First-principles data

With r2SCAN+rVV10, we obtain for fcc Ag (110)/hexagonal CaAgP (10$\bar{1}$0) a minimum interfacial distance of 2.70 angstrom and an interfacial dipole of 0.589 eV.
With r2SCAN+rVV10, we obtain for fcc Cu (100)/orthorhombic CoAsS (010) a minimum interfacial distance of 2.27 angstrom and an interfacial dipole of -0.501 eV.
With r2SCAN+rVV10, we obtain for hexagonal Ti (0001)/cubic InP (110) a minimum interfacial distance of 2.36 angstrom and an interfacial dipole of 0.24 eV.
Calculations on Fm-3m NdTe(100) on P-43m Cu3VS4(110) with r2SCAN+rVV10 yield a minimum interfacial distance of 2.53 angstrom and an interfacial dipole of -0.75 eV.